First-principles data

Formula, Space group, Functional, Result
Zn7BeSr16P16, "P1, triclinic", r2SCAN meta-GGA, unit cell volume 1030 Å³; number of atoms in the cell 40
Ni2Fe3, "Pmna, orthorhombic", PET-OMat-S (machine-learned potential), unit cell volume 114.1 Å³; number of formula units Z 2
PbGe, "F-43m, cubic", MS2, unit cell volume (Z = 4) 253.1 Å³
Fe4Al2GeSi, P4/mmm, r2SCAN meta-GGA, unit cell volume 88.08 Å³; number of formula units Z 1
Dy2SiTe, "C2/m, monoclinic", DFT (PBEsol), unit cell volume 624.0 Å³; number of formula units Z 6; volume per atom 26.00 Å³
YLuSi2O7, C2, r2SCAN meta-GGA, unit cell volume 281.9 Å³; number of formula units Z 2
AgBC4N4 (silver tetracyanoborate), "P-43m, cubic", r2SCAN meta-GGA, unit cell volume (Z = 1) 189.4 Å³
MnCu3KS4, "P-43m, cubic", revPBE, unit cell volume (Z = 1) 202.4 Å³; volume per atom 22.49 Å³
TlRbSe3, "Cmc2_1, orthorhombic", r2SCAN meta-GGA, unit cell volume (Z = 4) 645.4 Å³; volume per atom 32.27 Å³
Hf2N2Se, "C2/m, monoclinic", SOGGA11, unit cell volume (10 atoms) 148.8 Å³; volume per atom 14.88 Å³
SnSSe, "C2/m, monoclinic", DFT-LDA, unit cell volume (Z = 4) 278.6 Å³; volume per atom 23.22 Å³
SrIrF6·2H2O, "P2_1/c, monoclinic", r2SCAN meta-GGA, unit cell volume (56 atoms) 646.2 Å³